Calculated properties

## MnSiN2 in P41212
r²SCAN results
total magnetic moment: 0.00 μB per formula unit

## tetragonal TlK2ClF4 in P4/mmm, no. 123
r²SCAN results
magnetic moment: 0.00 μB/formula unit

## rhombohedral InScS3 in R3m, no. 160
vdW-DF-cx results
total spin moment per formula unit: 0.00 μB

## tetragonal HgKF2 in I4/mmm, no. 139
r²SCAN results
net moment per formula unit: 0.00 μB

## trigonal Y2N in P-3m1, no. 164
r2SCAN+rVV10 results
magnetic moment per formula unit: 0.00 μB

## cubic Ni7Co in Fm-3m, no. 225
r²SCAN results
magnetic moment: 6.93 μB per formula unit

## monoclinic NpRb2I4Cl2 in C2/m, no. 12
r2SCAN+U results
total magnetic moment: 0.00 μB per formula unit

## rhombohedral NiLaF6 in R-3, no. 148
HSEsol results
M_tot per f.u.: 0.00 Bohr magnetons

## GdPtAu in Pnma
r²SCAN results
remark: the magnetic order is undecided
total spin moment per formula unit: 7.2 μB

## ScInTe3 in Cmc21
r2SCAN+rVV10 results
total spin moment per formula unit: 0.00 μB

## orthorhombic Bi2Al2Y5 in Cmce, no. 64
PBEsol results
magnetic moment per formula unit: 0.00 μB

## tetragonal AlEuCs2O4 in I-4, no. 82
r²SCAN results
remark: the magnetic order is undecided
total magnetic moment: 6.0 μB per formula unit